| Crystal | Space group | Method | Result |
|---|---|---|---|
| BiSc2TaO8 | Cmmm | r²SCAN | shear modulus G 89.3 GPa; Young's modulus of elasticity 231 GPa; negative ratio of transverse to axial strain 0.29; volumetric mass density 6.80 g cm⁻³; hydrostatic bulk modulus 182 GPa; Ranganathan–Ostoja-Starzewski anisotropy index 1.7 |
| BaSr2AsN | P4/mmm | r²SCAN+rVV10 | shear modulus G 37.7 GPa; Young's modulus of elasticity 90.3 GPa; negative ratio of transverse to axial strain 0.20; volumetric mass density 4.79 g cm⁻³; hydrostatic bulk modulus 50.0 GPa; Ranganathan–Ostoja-Starzewski anisotropy index 0.31 |
| copper germanide | P63/mmc | r²SCAN | shear modulus G 51 GPa; Young's modulus of elasticity 137 GPa |
| Al2TeO6 | P321 | r²SCAN | shear modulus G 130 GPa; Young's modulus of elasticity 324 GPa |
| ScPt2Si | Cmcm | r²SCAN | shear modulus G 78 GPa; Young's modulus of elasticity 206 GPa |
| GaGeS3 | C2/m | r²SCAN+rVV10 | shear modulus G 15.8 GPa; Young's modulus of elasticity 39.3 GPa; negative ratio of transverse to axial strain 0.25; volumetric mass density 3.65 g cm⁻³; hydrostatic bulk modulus 20.0 GPa; Ranganathan–Ostoja-Starzewski anisotropy index 3.8 |
| Mn3Pd12In | P4/mmm | r²SCAN | shear modulus G 50.9 GPa; Young's modulus of elasticity 138 GPa; negative ratio of transverse to axial strain 0.36; volumetric mass density 10.7 g cm⁻³; hydrostatic bulk modulus 161 GPa; Ranganathan–Ostoja-Starzewski anisotropy index 1.4 |
| Zr4NbTe4 | I4/m | r²SCAN+rVV10 | shear modulus G 33 GPa; Young's modulus of elasticity 86 GPa |